First-principles data

When CuNa<sub>5</sub>O<sub>2</sub>Se (space group P4/mmm) is calculated with r2SCAN meta-GGA, the Pugh's ductility index (B/G) is 2.07, the longitudinal sound velocity v<sub>L</sub> is 4.82 km/s, the S-wave velocity V<sub>S</sub> is 2.61 km/s, the mean acoustic wave velocity is 2.92 km/s, the Debye temperature is 325 K and the κ<sub>ph</sub>,min is 0.78 W/m-K.